Calculated properties

In the lab, TlCl (Pm-3m) shows a zone-centre LO phonon of 158 cm⁻¹ (infrared reflectivity oscillator fit). r2SCAN+rVV10 and r2SCAN predicts that orthorhombic TlCl (thallium(I) chloride) in Cmcm, #63 has a position of the strongest infrared absorption band of 79 cm⁻¹, an integrated molar absorption coefficient of the strongest IR band of 145 km/mol, a total integrated IR intensity of 377 km/mol and a maximum polar-mode LO frequency ωLO of 179 cm⁻¹.
r2SCAN predicts that monoclinic Ca2ZnMoO6 (calcium zinc molybdenum oxide) in P21/c, #14 has a position of the strongest infrared absorption band of 359 cm⁻¹, an integrated molar absorption coefficient of the strongest IR band of 1324 km/mol, a total integrated IR intensity of 12196 km/mol and a maximum polar-mode LO frequency ωLO of 753 cm⁻¹.
PBEsol+U predicts that alpha-Fe2O3 in R-3c has a position of the strongest infrared absorption band of 276 cm⁻¹, an integrated molar absorption coefficient of the strongest IR band of 2146 km/mol, a total integrated IR intensity of 5676 km/mol and a maximum polar-mode LO frequency ωLO of 619 cm⁻¹.
r2SCAN predicts that monoclinic CaGaF5 (calcium gallium fluoride) in C2/c, #15 has a position of the strongest infrared absorption band of 581 cm⁻¹, an integrated molar absorption coefficient of the strongest IR band of 435 km/mol, a total integrated IR intensity of 1880 km/mol and a maximum polar-mode LO frequency ωLO of 681 cm⁻¹.
r2SCAN+U and HSE06 gives triclinic CuNi9O10 (copper nickel oxide) in P-1, #2 a position of the strongest infrared absorption band of 389 cm⁻¹, an integrated molar absorption coefficient of the strongest IR band of 3387 km/mol, a total integrated IR intensity of 11201 km/mol and a maximum polar-mode LO frequency ωLO of 604 cm⁻¹.